{"formula": "BrTi₂", "sg": "P-3m1, No. 164", "xc": "rev-vdW-DF2", "cell volume (Z = 2) [Å³]": 118.5}
{"formula": "indium arsenate", "sg": "I4₁/a, No. 88", "xc": "SCAN+rVV10", "cell volume (Z = 4) [Å³]": 259.7}
{"formula": "BaO₆SrZr₂", "sg": "P4/mmm, No. 123", "xc": "DFT (PBE)", "cell volume [Å³]": 148.3, "number of atoms in the cell": 10}
{"formula": "Al₆CuLa", "sg": "P4/mmm, No. 123", "xc": "r2SCAN-L", "cell volume [Å³]": 152.4, "number of atoms in the cell": 8, "volume per atom [Å³]": 19.04}
{"formula": "Mn₅Mo", "sg": "C2/m, No. 12", "xc": "PET-OMat-S (machine-learned potential)", "cell volume [Å³]": 143.5, "number of atoms in the cell": 12}
{"formula": "BaV2O5(SeO3)", "sg": "Pnma", "xc": "HSEsol", "cell volume (48 atoms) [Å³]": 660.5}
{"formula": "Cd₂Ga₂O₅", "sg": "R3m, No. 160", "xc": "MACE-MPA-0 (machine-learned potential)", "cell volume (hexagonal axes) [Å³]": 354.7, "number of atoms in the cell": 27}
{"formula": "ditellurium bromide", "sg": "Cm, No. 8", "xc": "r2SCAN+rVV10", "cell volume (12 atoms) [Å³]": 413.2}
{"formula": "AlAsInN", "sg": "Pmm2, No. 25", "xc": "DFT (PBEsol)", "cell volume (4 atoms) [Å³]": 72.60}
{"formula": "AgCo₂La₂", "sg": "Cmmm, No. 65", "xc": "r2SCAN meta-GGA", "cell volume (Z = 2) [Å³]": 227.2}
{"formula": "PbThCl6", "sg": "F222", "xc": "DFT (PBE)", "cell volume [Å³]": 3697, "number of atoms in the cell": 64}
{"formula": "Ag2TaNbO6", "sg": "R3", "xc": "PW91", "cell volume (hexagonal axes) [Å³]": 375.2, "number of formula units Z": 3, "volume per atom [Å³]": 12.51}
{"formula": "MnGa2AsO8", "sg": "Cmmm", "xc": "r2SCAN+U", "cell volume (24 atoms) [Å³]": 231.6}
{"formula": "La2Ag4ZnIn3", "sg": "Amm2", "xc": "HSE06 hybrid DFT", "remark": "doubtful: this method may have relaxed the cell to another structure than the given one", "cell volume [Å³]": 480.9, "number of formula units Z": 2}
{"formula": "S₂SeTeZn₄", "sg": "P3m1, No. 156", "xc": "Stillinger-Weber (force field)", "cell volume (8 atoms) [Å³]": 183.3}
{"formula": "FeCo2Pt", "sg": "I-4m2", "xc": "EAM (force field)", "cell volume [Å³]": 94.93, "number of atoms in the cell": 8}
{"formula": "NbO₈TaY₂", "sg": "Immm, No. 71", "xc": "MACE-MPA-0 (machine-learned potential)", "cell volume [Å³]": 328.2, "number of atoms in the cell": 24, "volume per atom [Å³]": 13.67}
{"formula": "ZrRu", "sg": "Cmcm", "xc": "BLYP", "cell volume [Å³]": 298.5, "number of formula units Z": 8}
{"formula": "fcc gold", "xc": "r2SCAN meta-GGA", "cell volume (4 atoms) [Å³]": 70.16}
{"formula": "Ag₂SeSnTe₂", "sg": "Cmc2₁, No. 36", "xc": "r2SCAN meta-GGA", "cell volume [Å³]": 759.1, "number of atoms in the cell": 24}
{"formula": "MgGeAs2", "sg": "I-42d", "xc": "PET-OMAD-S (machine-learned potential)", "cell volume [Å³]": 394.2, "number of atoms in the cell": 16}
{"formula": "B₉Si₂Ta₉", "sg": "Cmmm, No. 65", "xc": "r2SCAN meta-GGA", "cell volume (80 atoms) [Å³]": 927.2}
{"formula": "LiNO2", "sg": "Imm2", "xc": "DFT (PBEsol)", "cell volume (Z = 2) [Å³]": 80.55, "volume per atom [Å³]": 10.07}
{"formula": "GaKSe₆Sn₂", "sg": "P1, No. 1", "xc": "r2SCAN+rVV10", "cell volume (10 atoms) [Å³]": 297.1}
{"formula": "AmCl₅Rb₂", "sg": "Pnma, No. 62", "xc": "r2SCAN+rVV10", "cell volume [Å³]": 924.2, "number of formula units Z": 4}
{"formula": "BiO₄Ra₂", "sg": "I4/mmm, No. 139", "xc": "r2SCAN meta-GGA", "cell volume (14 atoms) [Å³]": 270.6}
{"formula": "Zn3S2Te", "sg": "I-4m2", "xc": "HSE06 hybrid DFT", "cell volume (12 atoms) [Å³]": 272.9}
{"formula": "TiV2Fe3", "sg": "P4/mmm", "xc": "r2SCAN meta-GGA", "cell volume (6 atoms) [Å³]": 78.00, "volume per atom [Å³]": 13.00}
{"formula": "AlCuRh₂", "sg": "P2/m, No. 10", "xc": "MACE-MPA-0 (machine-learned potential)", "cell volume (4 atoms) [Å³]": 54.47}
{"formula": "tungsten ditelluride", "sg": "P-6m2, No. 187", "xc": "r2SCAN+rVV10", "cell volume [Å³]": 316.0, "number of formula units Z": 4}
{"formula": "ditungsten boride", "sg": "I4/mcm, No. 140", "xc": "DFT (PBEsol)", "cell volume [Å³]": 145.6, "number of atoms in the cell": 12}
{"formula": "CoGdPbSi₂", "sg": "Fmm2, No. 42", "xc": "PET-OMat-S (machine-learned potential)", "cell volume (Z = 4) [Å³]": 383.6}